First-principles data

* Nb2VW9 (space group Immm): r2SCAN Nb–neighbour distance averaged over the 8 closest atoms 2.759 Å